Computed values

Hf2PdPt [Amm2] was studied in r²SCAN, where its calculated band gap including spin-orbit coupling equals 0.00 eV.
Within r²SCAN, NiIr3 [P-6m2] is found to have a calculated band gap including spin-orbit coupling of 0.00 eV.
Within r2SCAN+rVV10, ordered Ba1.5Sr0.5Pt [C2/m] is found to have a calculated band gap including spin-orbit coupling of 0.00 eV.
A disordered solid solution of LuInSi2O7 [C2/m] was studied in HSE, where its calculated band gap including spin-orbit coupling equals 5.19 eV, its calculated bowing constant of the band gap equals 1.61 eV and its bowing parameter with spin-orbit coupling equals 1.75 eV.
Zr3Te [P4/mmm] was studied in r²SCAN, where its calculated band gap including spin-orbit coupling equals 0.00 eV.
CaCeBi [I4/mmm] was studied in r2SCAN+rVV10, where its calculated band gap including spin-orbit coupling equals 0.00 eV.
ordered SnTe0.5Se0.5 [R3m] was studied in HSE, where its calculated band gap including spin-orbit coupling equals 0.00 eV.
Y2IrAu3Al4 [P-4m2] was studied in r²SCAN, where its calculated band gap including spin-orbit coupling equals 0.00 eV.